Simulation summary

PET-OMat-S+D3(BJ) (machine-learned potential) run on AgHgAlTe3 (Cm) finished: softest optical mode frequency at q = 0 (negative if unstable) = 18.44 cm-1
GGA-PBEsol run on cubic Hf3TaC (#221) finished: softest optical mode frequency at q = 0 (negative if unstable) = 104.4 cm-1
PET-OMAD-S (machine-learned potential) run on monoclinic Y6AlGaSe4 (#12), +1.5% biaxial strain in the (001) plane finished: softest optical mode frequency at q = 0 (negative if unstable) = 47.87 cm-1
r²SCAN run on monoclinic Sc2InAlN4 (#12) finished: softest optical mode frequency at q = 0 (negative if unstable) = 154.1 cm-1, lattice thermal conductivity at 300 K, averaged over x, y and z = 7.818 W/mK, mean κ_lat of the monoisotopic crystal at T = 300 K = 7.822 W/mK
HSE run on rhombohedral CsMg2Cd2P3 (#166) finished: softest optical mode frequency at q = 0 (negative if unstable) = 50.46 cm-1
GGA-PBEsol run on tetragonal NbRhCu (#107) finished: softest optical mode frequency at q = 0 (negative if unstable) = 132.8 cm-1
DFT-LDA run on Ag2CdSiSe4 (I-42m) finished: softest optical mode frequency at q = 0 (negative if unstable) = 11.86 cm-1
GGA-PBEsol run on orthorhombic Sr2SnO4 (strontium orthostannate) (#64), -1% biaxial strain in the (100) plane finished: softest optical mode frequency at q = 0 (negative if unstable) = -30.07 cm-1
r²SCAN run on orthorhombic CuPdSn8 (#21) finished: softest optical mode frequency at q = 0 (negative if unstable) = 38.56 cm-1
GGA-PBEsol run on Ba2AlNbO6 (Fm-3m), -2.4% uniaxial strain along [111] finished: softest optical mode frequency at q = 0 (negative if unstable) = 133.1 cm-1, average ε∞ = 4.958, mean long-wavelength refractive index = 2.227, linear birefringence (e-ray index minus o-ray index) = -0.012
GGA-PBEsol run on tetragonal TiIrAgAl6 (#99) finished: softest optical mode frequency at q = 0 (negative if unstable) = 62.79 cm-1
HSE run on triclinic ZnCdSn2P3As (#1), -1% biaxial strain in the (001) plane finished: softest optical mode frequency at q = 0 (negative if unstable) = 66.81 cm-1
rVV10 run on trigonal HfMoSe2Te2 (#164) finished: softest optical mode frequency at q = 0 (negative if unstable) = 23.68 cm-1
DFT-LDA run on tetragonal Al2GeS (#122), -1.5% biaxial strain in the (110) plane finished: softest optical mode frequency at q = 0 (negative if unstable) = 88.27 cm-1
DFT-LDA run on cubic MgHfIrAl (#216) finished: softest optical mode frequency at q = 0 (negative if unstable) = 146.4 cm-1
PET-OMAD-S (machine-learned potential) run on β-bismuth tetratitanate, +1% uniaxial strain along [010] finished: softest optical mode frequency at q = 0 (negative if unstable) = -40.18 cm-1
r²SCAN run on InAlPAs (Pmm2) finished: softest optical mode frequency at q = 0 (negative if unstable) = 85.41 cm-1, lattice thermal conductivity at 300 K, averaged over x, y and z = 30.74 W/mK, mean κ_lat of the monoisotopic crystal at T = 300 K = 30.84 W/mK
r²SCAN run on tetragonal NaGaTe2 (#140) finished: softest optical mode frequency at q = 0 (negative if unstable) = 55.14 cm-1
r²SCAN run on tetragonal Mg4GeSe5 (#87), +1.5% biaxial strain in the (001) plane finished: softest optical mode frequency at q = 0 (negative if unstable) = -54.15 cm-1
GGA-PBEsol run on trigonal Cd2Be2STe3 (#156) finished: softest optical mode frequency at q = 0 (negative if unstable) = 19.26 cm-1
PET-OMat-S (machine-learned potential) run on rhombohedral Cd3MnSe4 (#160) (remark: not the ground state) finished: softest optical mode frequency at q = 0 (negative if unstable) = 27.73 cm-1
PET-MAD-S 1.6 (machine-learned potential) run on orthorhombic K5H4F (#71) finished: softest optical mode frequency at q = 0 (negative if unstable) = 80.82 cm-1
DFT-LDA run on monoclinic CdSbP (#5), +1.5% uniaxial strain along [100], other dimensions held finished: softest optical mode frequency at q = 0 (negative if unstable) = 46.94 cm-1
HSE run on tetragonal YAuIn5 (#123) finished: softest optical mode frequency at q = 0 (negative if unstable) = 51.41 cm-1